1. trigonal BiI3 (P-31m), n-type conduction: r2SCAN + spin-orbit coupling Seebeck coefficient at 300 K (doping 1e+18 per cm³) -368 μV/K, Seebeck coefficient at 300 K (doping 1e+19 per cm³) -183 μV/K, Seebeck coefficient at 300 K (doping 1e+20 per cm³) -60 μV/K, Seebeck coefficient at 300 K (doping 1e+21 per cm³) -30 μV/K
2. RbAuTe (Pmma), holes: r2SCAN + spin-orbit coupling (remark: The undoped crystal's own electrons and holes change the coefficient by 10 μV/K or more up to 10¹⁸ per cm³ at 900 K, and the second set's often at heavier doping and lower temperature too. Those values hang on the gap, and on giving electrons and holes the same relaxation time. r2SCAN usually makes a gap too narrow. HSE06 gives these bands a gap of 1.40 eV) Seebeck coefficient at 300 K (doping 1e+18 per cm³) 539 μV/K, Seebeck coefficient at 300 K (doping 1e+19 per cm³) 343 μV/K, Seebeck coefficient at 300 K (doping 1e+20 per cm³) 164 μV/K, Seebeck coefficient at 300 K (doping 1e+21 per cm³) 28 μV/K